hexagonal lithium borocarbide [P-6m2] by r²SCAN => E_form -0.43 eV atom⁻¹
monoclinic Mg2Fe2Se5 [P2_1/m] by r2SCAN+rVV10 => E_form -0.79 eV atom⁻¹
rhombohedral ordered LuSb0.5As0.5 [R-3m] by SOGGA11 (remark: doubtful: it includes the strain energy of another functional's geometry) => E_form -1.48 eV atom⁻¹
cubic Fe2CoAl [F-43m] by r²SCAN => E_form -0.22 eV atom⁻¹
monoclinic Ca4PS2Br [P2/m] by r²SCAN => E_form -2.09 eV atom⁻¹
tetragonal Ru4AlSi3 [I4/mmm] by r²SCAN => E_form -0.73 eV atom⁻¹
La6CN2O3 [C2/m] by GGA-PBEsol => E_form -1.99 eV atom⁻¹
HfNi15Al4 [P4/mmm] by r²SCAN => E_form -0.43 eV atom⁻¹